Calculated properties

| Compound | Space group | Functional | Result |
|---|---|---|---|
| CsCl-type RuSi | Pm-3m | LDA | cell volume 24.29 Å³; number of atoms in the cell 2 |
| W4Rh5Zn | P4/mmm | PBEsol | cell volume 141.9 Å³; number of formula units Z 1 |
| PtAsN | P213 | PET-OMAD-S (machine-learned potential) | cell volume 158.6 Å³; number of formula units Z 4; volume per atom 13.21 Å³ |
| Na4Mn2O5 | Fddd | PBE+U | cell volume 1109 Å³; number of atoms in the cell 88 |
| Pd2CuAl | P4/mmm | rMS-RPBEl | cell volume 54.32 Å³; number of atoms in the cell 4 |
| ScNbCu4Ga2 | P4/mmm | MACE-MPA-0 (machine-learned potential) | cell volume 117.1 Å³; number of atoms in the cell 8 |
| ScC3O6H3 | R3m | PBEsol | cell volume (hexagonal axes) 331.2 Å³; number of atoms in the cell 39 |
| CeNiAl | P-62m | r2SCAN | cell volume 164.4 Å³; number of atoms in the cell 9 |
| ordered In0.5Al2.5N2P | R3 | PBEsol | cell volume (hexagonal axes, 36 atoms) 541.2 Å³ |
| hexagonal GST | P-3m1 | rev-vdW-DF2 | cell volume (Z = 1) 271.3 Å³ |
| NaOH·H2O | Pc | rev-vdW-DF2 | cell volume (12 atoms) 122.6 Å³ |
| TiMoI2Cl4 | C2 | r2SCAN+U+rVV10 | cell volume 475.4 Å³; number of atoms in the cell 16 |
| RbK2Tl3Br6 | C2/m | r2SCAN+rVV10 | cell volume 873.8 Å³; number of formula units Z 2 |
| W4Ni3 | Cm | PBEsol | cell volume (Z = 2) 190.4 Å³; volume per atom 13.60 Å³ |
| Mg2Si5As8 | P-42m | r2SCAN | cell volume (Z = 1) 338.6 Å³; volume per atom 22.57 Å³ |
| SnSi3 | P-4m2 | PET-OMat-S (machine-learned potential) | cell volume 95.25 Å³; number of formula units Z 1 |
| LaAg3Sb2 | P-3m1 | PBEsol | cell volume 136.1 Å³; number of atoms in the cell 6 |
| zinc aluminate spinel | Fd-3m | r2SCAN | cell volume (Z = 8) 527.5 Å³ |
| Na2TaNbO6 | R3 | MACE-MPA-0 (machine-learned potential) | cell volume (hexagonal axes) 372.2 Å³; number of formula units Z 3; volume per atom 12.41 Å³ |
| LaYCu4 | P6/mmm | r2SCAN | cell volume 232.9 Å³; number of formula units Z 2 |
| ScBN2 | P-6m2 | PET-OMat-S (machine-learned potential) | cell volume (Z = 1) 42.53 Å³; volume per atom 10.63 Å³ |
| NbWPd2 | Pmmm | PBEsol | cell volume (Z = 1) 61.15 Å³; volume per atom 15.29 Å³ |
| Zn5TeSe4 | I-4m2 | r2SCAN | cell volume 476.8 Å³; number of formula units Z 2 |
| coldwellite (Pd3Ag2S) | - | r2SCAN | cell volume (24 atoms) 387.0 Å³ |
| TlCa3I8 | R-3m | r2SCAN+rVV10 | cell volume (hexagonal axes) 1453 Å³; number of formula units Z 3 |
| Ni16Si15CO48 | P1 | r2SCAN+U | cell volume (Z = 1) 847.2 Å³ |
| Ti2O3 | C2/c | r2SCAN+U | cell volume (Z = 4) 216.8 Å³ |
| NaHTe | P21/m | r2SCAN | cell volume 144.0 Å³; number of formula units Z 2 |
| CsAuHg | P4/nmm | r2SCAN | cell volume (Z = 2) 212.8 Å³ |
| PtAuSe4 | P2/m | r2SCAN+D4 | cell volume (Z = 1) 130.0 Å³ |
| K2CdSnS4 | C2 | PBEsol | cell volume 447.6 Å³; number of formula units Z 2 |
| VCoSi | Pnma | PBEsol | cell volume (12 atoms) 140.1 Å³ |